Simulation summary

Task: estimate the PBE+D3(BJ) result for Hf1 O8 Si2 Ta1 (C2/m, monoclinic).
Answer: cell volume (Z = 2) 298.1 Å³ and volume per atom 12.42 Å³

Q: What does PET-OMat-S (machine-learned potential) give for Ge1 Pd1 Pt3 Si3 (Pm, monoclinic)?
A: The cell volume is 125.2 Å³ and the number of formula units Z is 1.

Q: What does DFT-r2SCAN give for As1 Bi3 O12 W2 (P1, triclinic)?
A: The cell volume is 250.4 Å³ and the number of formula units Z is 1.

Task: estimate the SCAN result for Hg (P6/mmm, hexagonal).
Answer: cell volume (3 atoms) 81.31 Å³ and volume per atom 27.10 Å³

Task: estimate the DFT-HSE06 result for Hf3 O13 Ta2 Zn2 (P1, triclinic).
Answer: cell volume 221.2 Å³ and number of atoms in the cell 20

Task: estimate the MACE-MPA-0 (machine-learned potential) result for double perovskite Cs2AgInF6 (Fm-3m).
Answer: cell volume (40 atoms) 793.9 Å³

Task: estimate the DFT-r2SCAN result for Co2 Ga1 Ge1 (Fm-3m, cubic).
Answer: cell volume 188.5 Å³, number of atoms in the cell 16 and volume per atom 11.78 Å³

Task: estimate the DFT-r2SCAN result for Mg3Zn2Se5 (R-3m).
Answer: cell volume (hexagonal axes) 594.8 Å³ and number of formula units Z 3

Task: estimate the PET-OMat-S (machine-learned potential) result for Rh1 Te2 (Pa-3, cubic).
Answer: cell volume (Z = 4) 277.6 Å³

Q: What does rev-vdW-DF2 give for As1 Hg1 I1 (P2₁/m, monoclinic)?
A: The cell volume is 192.8 Å³ and the number of formula units Z is 2.

Task: estimate the DFT-PBEsol result for Sb (Cmmm).
Answer: cell volume 57.44 Å³, number of atoms in the cell 2 and volume per atom 28.72 Å³

Task: estimate the DFT-PBEsol result for Ga5P3As2 (C2).
Answer: cell volume (20 atoms) 421.2 Å³

Task: estimate the optB88-vdW result for Ag1 Bi1 Br3 Cl3 Fr2 (Fmm2, orthorhombic).
Answer: cell volume (Z = 4) 1366 Å³ and volume per atom 34.16 Å³

Task: estimate the r²SCAN+D3 result for Cl4 W1 (C2/m, monoclinic).
Answer: cell volume (20 atoms) 465.4 Å³ and volume per atom 23.27 Å³

Task: estimate the DFT-r2SCAN result for O4 V1 W1 (P2₁, monoclinic).
Answer: cell volume (Z = 2) 125.3 Å³

Task: estimate the r²SCAN+U result for Mn2 O7 Ra1 Yb2 (I4/mmm, tetragonal).
Answer: cell volume (24 atoms) 299.8 Å³